At the r2SCAN+rVV10 level, Li2CaPbBr6 (R3) shows an E_hull of 25 meV atom⁻¹, a cohesive energy E_c of 3.42 eV/atom, a crystallographic density D_x of 4.38 g/cm3 and an E_form (SOC) of -1.645 eV/atom.
According to DFT (r2SCAN), La2SiO4(CN2) (P21/c) has an E_hull of 0.0 meV atom⁻¹, a cohesive energy E_c of 6.72 eV/atom and a crystallographic density D_x of 5.06 g/cm3.
According to DFT (r2SCAN), BiScMoO6 (P-31c) has an E_hull of 75 meV atom⁻¹, a cohesive energy E_c of 5.58 eV/atom, a crystallographic density D_x of 6.24 g/cm3 and an E_form (SOC) of -2.297 eV/atom.
According to DFT (r2SCAN), La3AmZr4O14 (lanthanum americium zirconium oxide) (R-3m) has an E_hull of 1 meV atom⁻¹, a cohesive energy E_c of 7.22 eV/atom, a crystallographic density D_x of 6.63 g/cm3 and an E_form (SOC) of -3.741 eV/atom.